Simulation summary

We ran r²SCAN on Tl$_{2}$U$_{2}$O$_{7}$ [Imma, No. 74] and found that its number of 6s electrons per thallium atom in filled states is 1.8, its mean energy of the filled thallium 6s states measured from the valence band edge is -2.59 eV, its number of 6p electrons per thallium atom in filled states is 0.5, its mean energy of the filled thallium 6p states measured from the valence band edge is -2.94 eV, its number of 6d electrons per uranium atom in filled states is 1.7 and its mean energy of the filled uranium 6d states measured from the valence band edge is -3.44 eV. We ran r2SCAN+rVV10 on FrK$_{2}$Au$_{3}$Bi$_{2}$ [R-3m, No. 166] (remark: without LO-TO splitting) and found that its top zone-centre optical mode is 162 cm^-1. We ran HSE on AuBi$_{3}$O$_{6}$ [P2/m, No. 10] and found that its ΔH$_{f}$ is -0.83 eV/atom. We ran r²SCAN on Ce$_{2}$PmSm$_{3}$N$_{6}$ [C2/m, No. 12] and found that its cerium 5d density of states at the Fermi energy per eV per cerium atom is 0.18, its cerium 4f density of states at the Fermi energy per eV per cerium atom is 1.53, its promethium 5d density of states at the Fermi energy per eV per promethium atom is 0.25, its samarium 5d density of states at the Fermi energy per eV per samarium atom is 0.25 and its nitrogen 2p density of states at the Fermi energy per eV per nitrogen atom is 0.041. We ran r²SCAN on P at infinite dilution in Ni$_{7}$PdSi$_{8}$ [P-1, No. 2] (remark: it replaces Si) and found that its solution energy E$_{sol}$ at solute saturation is 0.38 eV and its misfit volume ΔV is -0.2 Å³ per solute atom. We ran GGA-PBEsol on NbZrTi$_{2}$N$_{4}$ [Pmm2, No. 25] and found that its minimum optical phonon frequency ω$_{min}$ at the Γ point (imaginary modes negative) is 198.9 cm^-1, its electron-phonon coupling parameter is 0.453 and its electronic mean free path ℓ at room temperature is 5.058 nm. When Mg$_{3}$Y$_{3}$IrSi$_{2}$ [P-62m, No. 189] is calculated with optB88-vdW, the mean density of states in a window of roughly ±0.2 eV centred on E$_{F}$ is 0.503 states/eV per atom. When Zr$_{3}$PdPtAuZn$_{3}$ [P-6, No. 174] is calculated with r²SCAN, the elastic constant C$_{11}$ is 219 GPa, the elastic constant C$_{12}$ is 110 GPa, the elastic constant C$_{13}$ is 128 GPa, the elastic constant C$_{33}$ is 146 GPa and the elastic constant C$_{44}$ is 66.1 GPa.